Computed values

We ran DFT (r2SCAN) on Li7PaSe6 (space group R3) and found that its energy above hull is 19 meV/atom, its cohesive energy is 3.79 eV/atom, its density is 4.14 g/cm³ and its formation energy with spin-orbit coupling is -1.468 eV/atom. We ran r2SCAN+rVV10 on RbCrTe2 (space group R3m) and found that its energy above hull is 0.0 meV/atom, its cohesive energy is 3.19 eV/atom, its density is 5.34 g/cm³ and its formation energy with spin-orbit coupling is -0.787 eV/atom. When ScAm2NbO7 (space group Imma) is calculated with DFT (r2SCAN), the energy above hull is 3 meV/atom, the cohesive energy is 6.53 eV/atom, the density is 8.42 g/cm³ and the formation energy with spin-orbit coupling is -3.375 eV/atom. When ZnCo3O7 (space group R-3) is calculated with r2SCAN+U, the energy above hull is 168 meV/atom and the density is 5.27 g/cm³. When Bi4In9Ga3S24 (space group Pm) is calculated with r2SCAN+rVV10, the energy above hull is 2 meV/atom, the cohesive energy is 3.63 eV/atom, the density is 5.02 g/cm³ and the formation energy with spin-orbit coupling is -0.678 eV/atom. We ran r2SCAN+rVV10 on C4H10I3NOPb (space group P212121) and found that its energy above hull is 119 meV/atom, its cohesive energy is 3.83 eV/atom, its density is 3.87 g/cm³ and its formation energy with spin-orbit coupling is -0.351 eV/atom. When C19H15NO3S (space group P-1) is calculated with r2SCAN+rVV10, the energy above hull is 182 meV/atom, the cohesive energy is 5.24 eV/atom and the density is 1.53 g/cm³. When CaWON2 (space group P1) is calculated with DFT (r2SCAN), the energy above hull is 0.0 meV/atom, the cohesive energy is 6.09 eV/atom, the density is 7.33 g/cm³ and the formation energy with spin-orbit coupling is -1.580 eV/atom. When AgBi2TaO6 (space group P21/c) is calculated with DFT (r2SCAN), the energy above hull is 51 meV/atom, the cohesive energy is 5.00 eV/atom, the density is 9.03 g/cm³ and the formation energy with spin-orbit coupling is -1.663 eV/atom. When PbZnO2 (space group Pmn21) is calculated with r2SCAN+rVV10, the energy above hull is 61 meV/atom, the cohesive energy is 4.03 eV/atom, the density is 8.00 g/cm³ and the formation energy with spin-orbit coupling is -1.350 eV/atom. When Tl2GeBrCl3 (space group I4mm) is calculated with r2SCAN+rVV10, the energy above hull is 55 meV/atom, the cohesive energy is 3.03 eV/atom, the density is 5.23 g/cm³ and the formation energy with spin-orbit coupling is -0.949 eV/atom. When Zn2TiO4 (space group P4322) is calculated with DFT (r2SCAN), the energy above hull is 13 meV/atom, the cohesive energy is 5.07 eV/atom and the density is 5.34 g/cm³. Measurements on Zn2TiO4 (spinel, Fd-3m) find a density of 5.12 g/cm³.